## h-YInO3, (11-20) facet
r²SCAN results
E_ads(H) on an anion: -0.41 eV